DFT results

ZnHg2SeTe2 (P3m1) by LDA => lowest optical phonon at the zone centre (negative if imaginary) 21.82 cm⁻¹
orthorhombic Ti3Rh6Sn2Ge (Immm, No. 71) by HSE06 => density of states within about 0.4 eV of the Fermi level 0.264 states/eV per atom, energy of mixing from TiRh2Sn and TiRh2Ge in the I4/mmm structure 5.486 meV/atom